Computed values

orthorhombic CsZnAlF6 (Pnma) by r2SCAN → total magnetic moment 0.00 μB per formula unit
cubic Ti2CoMg (F-43m) by PBEsol+SOC (remark: another spin order may be lower) → total magnetic moment 1.17 μB per formula unit